Computed values

GaAlBSb3 (#8), P1 ordering, 57% unlike pairs
functional: DFT-PBEsol
energy per atom referenced to the Cm atomic arrangement: 25.08 meV atom⁻¹